Computed values

With HSE06, with r2SCAN's spin-orbit correction and a shift set by hand, we obtain for Tl2HgSnTe4 (I-42m, No. 121) (light: sun, lifetime: 1, gap: HSE06, bands: semilocal, shift: 0.17) (remark: with an input set by hand) a calculated absorber band gap in the cell of 0.85 eV. With r2SCAN+U, we obtain for La3Ga2CrO9 (P-3m1, No. 164) a cell volume per atom of 11.7 Å³ per atom. With r2SCAN+U, we obtain for Mg2MnPuO6 (R3, No. 146) an E_f of -2.74 eV atom⁻¹. Calculations on Mg2Pd2Ga (Immm, No. 71) with r2SCAN, for the best-conducting or the mean polarisation yield a lowest plasmon energy for the most conductive or the average polarisation of 11.43 eV.